DFT results

When PuNbO₄ [C2/c] is calculated with r²SCAN, the net moment is 0.00 μB/formula unit.

When Ho₃Rh₂Ge₃ [Cmcm] is calculated with r2SCAN+rVV10 (remark: 4f moments left out), the total magnetic moment is 0.00 μB/formula unit.